We ran r²SCAN+D3(BJ) on C9H6FeO8 (space group P-1, No. 2) and found that its cell length b is 8.779 angstrom, its density is 1.799 g/cm3, its nearest-neighbor distance averaged over all atoms is 1.174 angstrom, its shortest C–X distance (X in the first shell) is 1.084 angstrom and its first-shell C bond distance (max.) is 1.346 angstrom.